{"compound": "Na2Cu(C5O5)2·6H2O", "space_group": "P-1", "method": "r2SCAN+rVV10", "density of states effective mass for electrons [m₀]": 8.3, "300 K effective density of conduction-band states NC [per cm³]": 6e+20, "energy offset of the next same-spin conduction band [eV]": 0.56, "energy offset to the CBM of the other spin channel [eV]": 0.62, "hole effective mass [m₀]": 4.8, "mh* (DOS) [m₀]": 3.7}
{"compound": "Cs₃BAs₂", "space_group": "C2/c, no. 15", "system": "at 300 kelvin", "method": "r2SCAN+rVV10", "κL [W m⁻¹ K⁻¹]": 0.41, "isotopically pure lattice thermal conductivity [W m⁻¹ K⁻¹]": 0.41, "polycrystalline lattice thermal conductivity (100 nm grain size) [W m⁻¹ K⁻¹]": 0.35, "lattice thermal diffusivity (D_lat) [mm²/s]": 0.42, "isochoric heat capacity per unit volume [MJ/(m³ K)]": 0.99, "heat-capacity-weighted phonon–phonon linewidth in per cent of frequency": 5.5}
{"compound": "CaC4O4", "space_group": "I41/amd", "system": "-0.8% uniaxial strain along [100]", "method": "r2SCAN", "energy relative to the unstrained structure [meV per atom]": 0.449, "uniaxial tensile stress (negative in compression) [GPa]": -1.026}
{"compound": "HfTi₂Pt₄As₄", "space_group": "I4̄2m, no. 121", "method": "PET-MAD-S 1.6 (machine-learned potential)", "lowest Γ-point phonon frequency excluding acoustic modes (imaginary reported as negative) [cm-1]": 79.32, "average lattice thermal conductivity at room temperature [W m⁻¹ K⁻¹]": 6.085, "lattice thermal conductivity κ⊥ (normal to c) at room temperature [W m⁻¹ K⁻¹]": 6.493, "lattice contribution to the c-axis thermal conductivity at room temperature [W m⁻¹ K⁻¹]": 5.271, "orientation-averaged phonon thermal conductivity at room temperature for isotopically pure material [W m⁻¹ K⁻¹]": 6.123}